According to WC, Zr2Ir2CoNiAl2 (P-4m2) (remark: other calculations of this phase find no net moment) has a M<sub>tot</sub> per f.u. of 1.12 Bohr magnetons.
According to DFT (r2SCAN), Hf6CN2 (P-31m) has a M<sub>tot</sub> per f.u. of 0.00 Bohr magnetons.
According to DFT (r2SCAN), GaY<sub>2</sub> (I4/mcm) has a M<sub>tot</sub> per f.u. of 0.00 Bohr magnetons.
At the r²SCAN+rVV10 level, TcIn<sub>31</sub>Te<sub>16</sub>Se<sub>32</sub> (Cm) (remark: the magnetic order is undecided) shows a M<sub>tot</sub> per f.u. of 4.0 Bohr magnetons.
According to DFT-PBEsol, Al7C3N3 (P63mc) has a M<sub>tot</sub> per f.u. of 0.00 Bohr magnetons.
At the DFT (r2SCAN) level, TcLuSrH<sub>6</sub> (P3m1) shows a M<sub>tot</sub> per f.u. of 0.00 Bohr magnetons.
According to DFT (r2SCAN), Hf2Ti3GeO12 (Cmm2) has a M<sub>tot</sub> per f.u. of 0.00 Bohr magnetons.
According to optB86b-vdW, WVS3Se (P3m1) (remark: another spin order may be lower) has a M<sub>tot</sub> per f.u. of 0.76 Bohr magnetons.